Calculated properties

According to r²SCAN, In1 La1 Sr1 Zn3 (P3m1) has a unit cell volume (6 atoms) of 153.6 Å³.

At the r²SCAN level, Y3Mg3Ga2Si (P-6) shows a unit cell volume of 198.9 Å³ and a number of atoms in the cell of 9.

At the WC level, BaSr3Pd (Pm-3m) shows a unit cell volume of 208.6 Å³, a number of atoms in the cell of 5 and a volume per atom of 41.72 Å³.

At the HSE06+D3 level, C12H18Cd2Cl4N6Se2 (P-1) shows a unit cell volume (44 atoms) of 549.7 Å³ and a volume per atom of 12.49 Å³.

At the HSE12s level, Eu1 Zn1 (Pnma) shows a unit cell volume (8 atoms) of 253.1 Å³.

At the r2SCAN+rVV10 level, As2 Ba1 Bi1 (C2/m) shows a unit cell volume of 488.2 Å³, a number of formula units Z of 4 and a volume per atom of 30.51 Å³.

According to r²SCAN, HgZn2S3 (Fdd2) has a unit cell volume of 2062 Å³, a number of formula units Z of 16 and a volume per atom of 21.48 Å³.

According to r2SCAN+rVV10, GaBi2Te (P4/mmm) has a unit cell volume of 121.4 Å³ and a number of atoms in the cell of 4.

At the N12 level, Cu3 Pb1 Sn2 (R32) shows a unit cell volume (hexagonal axes, Z = 6) of 689.0 Å³ and a volume per atom of 19.14 Å³.

According to LDA, ScAlSi2 (P-3m1) has a unit cell volume of 135.4 Å³ and a number of atoms in the cell of 8.

According to r2SCAN+rVV10, Cl3 K1 Pb1 (Cmcm) has a unit cell volume of 591.0 Å³ and a number of atoms in the cell of 20.

At the PBEsol level, H3 Y1 (Pm-3m) shows a unit cell volume (4 atoms) of 74.96 Å³ and a volume per atom of 18.74 Å³.

According to PET-OMat-S (machine-learned potential), Al1 B2 Ga1 In2 P6 (P1) has a unit cell volume of 226.5 Å³ and a number of formula units Z of 1.

At the PBEsol level, Ag3 Au5 Nb4 (I4mm) shows a unit cell volume (Z = 2) of 407.5 Å³.

According to r2SCAN+SOC, alpha-YAl3 has a unit cell volume of 156.8 Å³ and a number of atoms in the cell of 8.

According to r²SCAN, CaGaAlSe3Te (P1) has a unit cell volume of 205.6 Å³ and a number of atoms in the cell of 7.